First-principles data

[r²SCAN] tetragonal GaZn3O4 (#121): ⟨V_Bader⟩(Zn) = 11.5 Å^3, ⟨V_Bader⟩(Ga) = 9.6 Å^3, ⟨V_Bader⟩(O) = 13.2 Å^3
[r2SCAN on a learned potential's paths] pyrochlore Sn2Gd2O7, vacancy-mediated Gd self-diffusion, ion charge: 3, path: the easiest: E_mig = 2.91 eV
[r²SCAN] orthorhombic NiNdGe3(101) slab (#65), NM calculation: surface energy per unit area = 1.23 J/m^2
[HSE06] triclinic Co3P4O14 (#2): magnitude of the largest Co magnetic moment within atomic spheres = 3.01 Bohr magnetons, magnitude of the largest O magnetic moment within atomic spheres = 0.14 Bohr magnetons
[r²SCAN] Ta2C (Pnnm): ε′(633 nm) = 4.7, dielectric loss factor ε″ at 633 nm wavelength = 20
[r²SCAN] cubic Cu3Ni(110) slab (#221), terminated by a half-occupied layer of NiCu over 2 Cu: outward displacement of the outermost Ni atoms relative to the slab centre = -0.19 Å, outward displacement of the outermost Cu atoms relative to the slab centre = -0.14 Å
[r2SCAN with spin–orbit coupling] cubic Ta2ZnN4 (#227), holes in the valence band (remark: The undoped crystal's own electrons and holes change the coefficient by 10 μV/K or more up to 10¹⁸ per cm³ at 600 K and up to 10¹⁹ at 900 K, and the second set's often at heavier doping and lower temperature too. Those values, of which some even have their sign reversed, hang on the gap, and on giving electrons and holes the same relaxation time. r2SCAN usually makes a gap too narrow. HSE06 gives these bands a gap of 1.10 eV): highest power factor normalised by the relaxation time at 300 K with a Seebeck coefficient of magnitude no less than 100 microvolts per K = 9.1 ×10¹⁰ W/(m K² s)
[r²SCAN] Ti2Ni12P7 (P-6): C_abs/V of a small sphere in water (400–700 nm) = 15 μm²/μm³, C_abs/V of a small sphere in water (700–1350 nm) = 5.5 μm²/μm³
[HSE06 with spin–orbit coupling] La2Ti4O11 (C2/c), electrons (remark: The electrons are so heavy that they may hop rather than move in bands, which the calculation assumes): S (300 K, doping 1e+18 cm⁻³) = -728 μV/K, S (300 K, doping 1e+19 cm⁻³) = -530 μV/K, S (300 K, doping 1e+20 cm⁻³) = -332 μV/K
[r²SCAN] rhombohedral Ga2AgLa4 (#166): unscreened plasma energy of the conduction electrons = 2.35 eV, smallest principal Drude plasma energy ħω_p = 2.22 eV, lowest plasmon energy = 11.22 eV, negative of the ratio of the real to the imaginary part of the permittivity at 633 nm = 0.01, α_s (opaque sample) = 43 %, daylight transmittance of a 10 nm film = 25 %
[BEEF-vdW] rhombohedral SnCoO3 (#148), uniaxially strained by -3% along [0001], zero transverse strain: largest local spin magnetic moment μ_spin = 2.608 Bohr magnetons, total energy per atom referenced to zero strain = 7.136 meV atom⁻¹, uniaxial stress (tension positive) = -6.099 GPa
[MACE-MPA-0 (machine-learned potential)] trigonal NiPt2PdGe2 (#156): formation energy = -0.36 eV atom⁻¹
[r²SCAN] cubic Ru3Si (#225): theoretical density = 10.16 g/cm³, E_compound − E_competing phases = 313 meV atom⁻¹, crystal binding energy relative to isolated atoms = 5.91 eV atom⁻¹, N(E_F) = 0.94 per eV per atom
[rev-vdW-DF2] tetragonal SeO2 (#135): optical absorption threshold at 10 per micron = 3.761 eV, optical reflectivity at a wavelength of 589 nm = 16.21 %, refractive index at 589 nm = 2.348, extinction coefficient κ (λ = 589 nm) = 0.000, refractive index at 193 nm = 1.503, extinction coefficient κ (λ = 193 nm) = 1.393 [experiment: refractive index 1.76 (at 589 nm)]
[r2SCAN+U] eveite (Mn2AsO5H), T/K = 300: phonon thermal conductivity = 2.3 W/(m K), k_L (no isotope scattering) = 2.3 W/(m K), lattice thermal conductivity κ_L for 100 nm grains = 1.9 W/(m K), lattice component of thermal diffusivity = 1.0 mm²/s, C_V = 2.27 MJ/(m³ K)
[r²SCAN] KGaSiSeS3 (P1): effective mass of electrons = 0.57 m₀
[HSE06] triclinic K2Ni(H2P2O7)2·2H2O (#2): magnitude of the largest Ni magnetic moment within atomic spheres = 1.76 Bohr magnetons
[PBEsol] hexagonal PbTe (#194), uniaxial [11-20] strain of -1.6% (remark: doubtful: the smearing may have much effect on the result): lowest optical-branch frequency at the BZ center (negative for an imaginary mode) = 32.14 cm⁻¹
[r²SCAN] hexagonal La2O3, vacancy-mediated O self-diffusion, +2 charge state (remark: not checked against measurements): migration energy for a single jump over the shortest distance (2.89 Å) = 0.69 eV
[r2SCAN+rVV10] monoclinic ScTm2Rb3Te6 (#12): mean atomic volume = 35.1 A^3/atom
[r2SCAN+rVV10] Fm-3m BaF2(110) on P42/mnm RuO2(100) (remark: this method missed its lab check): bulk static dielectric constant of the film material along the film normal = 7.33, bulk high-frequency dielectric constant of the film material along the film normal = 2.30
[r²SCAN] Sr(OH)Br (C2/m): average second-order on-site IFC of Sr atoms = 106 N/m, average second-order on-site IFC of O atoms = 344 N/m, average second-order on-site IFC of H atoms = 280 N/m, average second-order on-site IFC of Br atoms = 39 N/m
[r2SCAN+rVV10] PbPuBr6 (C2/m): in-plane hole effective mass = 0.69 m₀, effective hole mass for density of states calculations = 1.4 m₀, effective valence band density of states (300 K) = 4.1e+19 cm⁻³, energy offset ΔE to the next same-spin valence band = 0.35 eV, separation of the valence-band edges of the two spin channels = 0.36 eV
[r²SCAN] Heusler GaPd2Sc, isolated Si impurity (remark: it replaces Ga; with a chemical potential of -0.79 eV for the replaced atom): dissolution energy from the elemental solute = -0.53 eV
[r²SCAN] monoclinic B4C(10-1) slab (#8) (remark: may be polar): surface energy per unit area = 3.49 J/m^2
[r²SCAN] Zr3Al3N (Fd-3m): magnitude of C_Q(N) = 0.168 MHz, max. NQR freq. (N) = 0.126 MHz
[rev-vdW-DF2] NbSeS (P-3m1): magnetization M = 0.00 μB/atom
[r2SCAN+rVV10] orthorhombic CuBaSb3 (#63): density of electronic states at ε_F = 0.42 per eV per atom
[PBEsol] trigonal Zn5CdSe4Te2 (#157): direction-averaged hole mass m_h (harmonic mean) = 0.222 m₀
[r2SCAN+U] LaV0.5Y0.5O3 (Pnma), random alloy: mixing energy = 38.1 meV atom⁻¹, regular-solution coefficient of the mixing energy = 0.762 eV per shared site, net magnetic spin moment μ_spin = 0.00 μB/atom, theoretical density = 6.21 g/cm³, excess volume over the linear Vegard interpolation between end members = 0.6 %
[r2SCAN with HSE06 band edges] a-Al2O3/largely disordered TaY interface, interfacial oxygen 2 nm⁻² (remark: a learned potential made the glass; doubtful): Schottky barrier to the valence band = 5.257 eV
[r²SCAN] trigonal IrRhMgO6 (#163): partial DOS of Rh 4d states at E_F per eV and Rh atom = 1.06, partial DOS of Ir 5d states at E_F per eV and Ir atom = 1.01, partial DOS of O 2p states at E_F per eV and O atom = 0.43